compound	space group	case	theory	remark	result
NbAgRb2O4	I-4	-	DFT (r2SCAN)	-	average Bader charge of Rb 0.85 e; average Bader charge of Ag 0.63 e; average Bader charge of Nb 2.61 e; average Bader charge of O -1.24 e
Ti3ZrC2	P-3m1	-	DFT (r2SCAN)	-	bulk modulus 129 GPa
InCs2H5	P4/mmm	-	DSH	-	computed direct band gap 4.146 eV
In2PdNi5	I4/mmm	-	DFT (PBEsol)	without LO-TO splitting	highest optical phonon frequency at Γ 273 cm⁻¹
LuHTeSe	Pm	-	rVV10	-	softest optical mode frequency at q = 0 (negative if unstable) 34.53 cm⁻¹
Sn3Zr5Te	P6_3/mcm	-	DFT (r2SCAN)	-	principal EFG component V_zz at the Sn site 9.53 ×10²¹ V/m²; EFG asymmetry parameter η at the Sn site 0.41; principal EFG component V_zz at the Te site 6.46 ×10²¹ V/m²; EFG asymmetry parameter η at the Te site 0.00
Cu2CaBaP2	P-3m1	-	DFT (r2SCAN)	-	α_s (opaque sample) 64 %; T_vis of a 10 nm film 34 %; width of the energy range where the principal components of Re ε differ in sign 0.19 eV; average interband contribution to Im(ε) in the 800–2500 nm range 1.5
Ca8SrAs6	R-3	Ca_i center, optimal growth conditions for forming the defect	r²SCAN+rVV10 with HSE06 band edges	further charges may be stable	formation energy (E_F = E_g/2) 0.75 eV